DFT results

| formula | space group | case | theory | result |
|---|---|---|---|---|
| Zr3Nb2Ge3 | P63/mcm | spin-orbit: if heavy | phonons alone in r2SCAN, at 300 K | electron-phonon resistivity ρe-ph at T = 300 K 61.68 uOhm cm; electron MFP at 300 K 3.9 nm |
| ScZrFe4 | F-43m, no. 216 | - | phonons alone in PBEsol, with the spins held in order, at 300 K | electron-phonon resistivity ρe-ph at T = 300 K 20.21 uOhm cm; phonon-limited electron mean free path at 300 K 5.9 nm |
| Fe2Al | P-3m1 | - | phonons alone in PBEsol, with the spins held in order, at 300 K | electron-phonon resistivity ρe-ph at T = 300 K 7.96 uOhm cm; phonon-limited electron mean free path at 300 K 14.8 nm |
| V2MoC3 | P63/mmc, no. 194 | spin-orbit: if heavy | phonons alone in r2SCAN, at 300 K | electron-phonon resistivity ρe-ph at T = 300 K 21.96 uOhm cm; conduction-electron mean free path at 300 K calculated with r2SCAN plus any correction for spin-orbit interaction 9.0 nm |